DFT results

According to r2SCAN, Ba3Pt7Sn2 (space group R-3m) has a R at λ = 450 nm of 47 %, a R at λ = 550 nm of 53 %, a R at λ = 633 nm of 59 % and a R at λ = 650 nm of 60 %. At the r2SCAN level, SrZn2GaSi (space group I4mm) shows a R at λ = 450 nm of 52 %, a R at λ = 550 nm of 48 %, a R at λ = 633 nm of 48 % and a R at λ = 650 nm of 47 %. At the r2SCAN level, SrMg5Ge3 (space group Cmcm) shows a R at λ = 450 nm of 55 %, a R at λ = 550 nm of 57 %, a R at λ = 633 nm of 53 % and a R at λ = 650 nm of 53 %. According to r2SCAN, SrZnGa3 (space group I4mm) has a R at λ = 450 nm of 54 %, a R at λ = 550 nm of 58 %, a R at λ = 633 nm of 62 % and a R at λ = 650 nm of 62 %. At the r2SCAN level, MgZrCo2 (space group P4/mmm) shows a R at λ = 450 nm of 49 %, a R at λ = 550 nm of 54 %, a R at λ = 633 nm of 58 % and a R at λ = 650 nm of 58 %. According to r2SCAN, ordered Pd3Sn0.75Si0.25 (space group P4/mmm) has a R at λ = 450 nm of 63 %, a R at λ = 550 nm of 68 %, a R at λ = 633 nm of 68 % and a R at λ = 650 nm of 67 %. At the r2SCAN level, Rh2SnBi (space group Pmc21) shows a R at λ = 450 nm of 50 %, a R at λ = 550 nm of 53 %, a R at λ = 633 nm of 56 % and a R at λ = 650 nm of 57 %. According to r2SCAN, PrCu2Ge2 (space group I4/mmm) has a R at λ = 450 nm of 50 %, a R at λ = 550 nm of 47 %, a R at λ = 633 nm of 52 % and a R at λ = 650 nm of 53 %. According to r2SCAN, Ti4CuN2 (space group Cmcm) has a R at λ = 450 nm of 46 %, a R at λ = 550 nm of 51 %, a R at λ = 633 nm of 54 % and a R at λ = 650 nm of 54 %. At the r2SCAN level, Rh2PtSb (space group Immm) shows a R at λ = 450 nm of 58 %, a R at λ = 550 nm of 60 %, a R at λ = 633 nm of 62 % and a R at λ = 650 nm of 62 %. According to r2SCAN, Mg3Ni4Sn2 (space group P-3m1) has a R at λ = 450 nm of 45 %, a R at λ = 550 nm of 49 %, a R at λ = 633 nm of 44 % and a R at λ = 650 nm of 43 %. According to r2SCAN, Mg5TiPd6 (space group Cmmm) has a R at λ = 450 nm of 57 %, a R at λ = 550 nm of 61 %, a R at λ = 633 nm of 67 % and a R at λ = 650 nm of 67 %. According to r2SCAN, HfGaSi (space group Cmcm) has a R at λ = 450 nm of 56 %, a R at λ = 550 nm of 48 %, a R at λ = 633 nm of 45 % and a R at λ = 650 nm of 45 %. At the r2SCAN level, MnP-type CoP shows a R at λ = 450 nm of 41 %, a R at λ = 550 nm of 49 %, a R at λ = 633 nm of 50 % and a R at λ = 650 nm of 50 %. At the r2SCAN level, Ti4GaAsN2 (space group P-6m2) shows a R at λ = 450 nm of 53 %, a R at λ = 550 nm of 55 %, a R at λ = 633 nm of 53 % and a R at λ = 650 nm of 53 %. According to r2SCAN, NbPd2Ag (space group P4/mmm) has a R at λ = 450 nm of 49 %, a R at λ = 550 nm of 55 %, a R at λ = 633 nm of 57 % and a R at λ = 650 nm of 58 %.